DFT results

a (110)-oriented Hf₄C₃N surface (space group P4/mmm, tetragonal) (11.4 Å thin film) was studied in rev-vdW-DF2, where its work function equals 3.76 eV. Within DFT (r2SCAN), Ta₅Mo (space group P4/mmm, tetragonal) is found to have a density of 15.76 g/cm³, an energy above competing phases of 17 meV/atom, a cohesive energy of 7.64 eV/atom and a states at Fermi level of 1.05 per eV per atom. ordered Ba₀.₅Sr₁.₅Zn (space group P4mm, tetragonal) was studied in DFT (r2SCAN), where its nearest neighbours (Sr–Zn) equals 3.35 Å and its nearest neighbours (Ba–Zn) equals 3.47 Å. Within r2SCAN+rVV10, AsSe₂ (space group P1̄, triclinic) is found to have a net magnetic moment of 0.00 μB/atom. CaCuBi (space group F4̄3m, cubic) was studied in DFT (r2SCAN), where its density of states within about 0.4 eV of the Fermi level equals 0.067 states/eV per atom. WFe₅P₃ (space group Amm2, orthorhombic) was studied in DFT (r2SCAN), where its density equals 8.54 g/cm³, its cohesive energy equals 4.87 eV/atom and its states at Fermi level equals 0.474 per eV per atom. Within DFT (r2SCAN), Sr₆Cr₉O₂S₂₂ (space group R3̄, rhombohedral) (evaluated at temperature T = 300 K) is found to have a median free path (heat carriers) of 13 nm, a median speed (heat carriers) of 2.0 km/s and a median lifetime (heat carriers) of 5.1 ps. The neutral point defect Oᵢ in Ru₅Co (space group R32, rhombohedral) (24-atom supercell, Ru-rich conditions) was studied in DFT-PBEsol, where its formation energy equals 1.17 eV. The point defect N_O in Zn₃BeO₄ (space group Pmn2₁, orthorhombic) (site 4b, x/a = 0.22, y/b = 0.68, z/c = 0.6) was studied in r2SCAN with HSE06 band edges, where its emission width at 300 K (hole capture at charge -1) equals 0.49 eV. Within DFT (r2SCAN), Os on amorphous ZrO2 (remark: a learned potential made the glass; this method failed a lab check: effective work function on HfO₂) is found to have an effective work function of 4.460 eV. Within r2SCAN+rVV10, ordered SrI₀.₅Br₁.₅ (space group R3̄m, rhombohedral) is found to have an electron mass (in the ab plane) of 0.61 m_e and an electron mass (along c) of 0.48 m_e. a (001)-oriented NaLaNiWO₆ surface (space group P2₁/m, monoclinic) (half a layer of Na₂O₂ termination above WO₂) was studied in r2SCAN+U, where its moment within spheres of topmost atoms (Ni) equals 1.65 μB. RaZrO₃ (space group Pm3̄m, cubic) was studied in DFT (r2SCAN), where its formation energy equals -3.53 eV/atom. Nb₃Mn₈Zn (space group Cm, monoclinic) was studied in DFT (r2SCAN), where its mean Bader basin volume (Nb) equals 16.3 Å³, its mean Bader basin volume (Mn) equals 13.7 Å³ and its mean Bader basin volume (Zn) equals 14.8 Å³. Within r2SCAN+rVV10, CoGa₃ (100)/SrMg (110) is found to have a work of separation of 1.87 J/m², a shortest distance across of 2.59 Å and a contact potential of 1.38 eV. Within r2SCAN with HSE06 band edges, In on Cd's site in Cd4ZnS5 (space group R3m) (site 3a at 0 0 0.4) is found to have a transition level above valence band (+1/0) of 2.17 eV and a transition level below conduction band (+1/0) of 0.03 eV.